When Ti$_2$NbSn in Cmcm, no. 63 is calculated with r2SCAN, the DOS at the Fermi level (SOC included) is 0.88 per eV per atom.

When orthorhombic ZnGeN2 in Pna21 (at 600 K) is calculated with r2SCAN, the lattice thermal conductivity is 28 W m-1 K-1, the lattice thermal conductivity without isotope scattering is 29 W m-1 K-1, the lattice thermal conductivity of a polycrystal with 100 nm grains is 11 W m-1 K-1, the lattice thermal diffusivity is 8.4 mm²/s, the C$_V$ per unit volume is 3.30 MJ/(m³ K) and the specific-heat-weighted anharmonic phonon linewidth in percent of frequency is 1.6.

We ran r2SCAN on Bi$_4$V$_2$O$_{11}$ in C2, no. 5 and found that its ΔE(VB1–VB2) is 0.01 eV.

We ran r2SCAN+U on K$_2$Co(OH)$_6$ in R$\bar{3}$, no. 148 and found that its convex hull distance ΔE$_{hull}$ is 21 meV/atom and its density ρ is 2.79 g/cm3.

We ran HSE06 on double perovskite Mn$_2$FeReO$_6$ and found that its ε$_{inf}$ is 8.26, its index of refraction (n) is 2.87, its optical birefringence is 0.418, its sub-gap reflectivity R is 0.234 and its high-frequency polarizability α$_∞$ is 18.2 Å³ per formula unit.

When an interstitial H atom (H$_{i}$) in BiCuO$_2$ in P2$_1$/m, no. 11 (growth conditions most conducive to defect formation) is calculated with r2SCAN+rVV10 with HSE06 band edges, the formation energy (charge +1, Fermi level at VBM) is -0.30 eV, the formation energy (charge 0, Fermi level at VBM) is 1.51 eV and the formation energy (charge -1, Fermi level at VBM) is 2.85 eV.

When neutral antisite Ti on the Zr sublattice (Ti$_{Zr}$) (next to 1 Ge and 4 Si) in ordered ZrTiGe$_{0.5}$Si$_{0.5}$ in P4mm, no. 99 (24-atom cell, μ$_i$ = μ$_i$(pure element)) is calculated with r2SCAN, the E$_{form}$ is 0.71 eV.

When C$_6$H$_{15}$NO$_4$ in C2, no. 5 is calculated with r2SCAN+rVV10, the E$_f$ is -0.41 eV/atom.

We ran Slack's formula on r2SCAN+rVV10's elastic constants on Sr$_2$Hf$_3$O$_8$ in C2/m, no. 12 and found that its κ$_L$ (Slack, 300 K) is 3.8 W m-1 K-1.

When P42/mnm SnO2(101) on P63/mmc WS2(0001) is calculated with r2SCAN+rVV10 with HSE06 band edges, the band offset VBM(SnO$_2$) − VBM(WS$_2$) is -2.73 eV and the band offset CBM(SnO$_2$) − CBM(WS$_2$) is -1.38 eV.

When Br vacancy in C12H18Br4 in Cc (site 4a at 0.36 0.02 0.31) is calculated with r2SCAN+rVV10 with HSE06 band edges, the E$_{ZPL}$ (electron capture, initial charge 0) is 2.85 eV, the reorganization energy for electron capture by the q = 0 defect is 1.93 eV, the average phonon energy for electron capture in charge state 0 is 56 meV, the classical electron capture barrier for charge state 0 is 0.11 eV and the photoluminescence linewidth at 300 K for recombination of a conduction-band electron with the defect in charge state 0 is 0.87 eV.

We ran r2SCAN with HSE06 band edges on interstitial Ta in Zn2TaN3 in Cmc21 (remark: further charges may be stable) and found that its number of unpaired electrons per defect of charge +5 is 0.00, its number of unpaired electrons per defect of charge +4 is 1, its number of unpaired electrons per defect of charge +3 is 0.00, its number of unpaired electrons per defect of charge +2 is 1 and its number of unpaired electrons per defect of charge +1 is 0.00.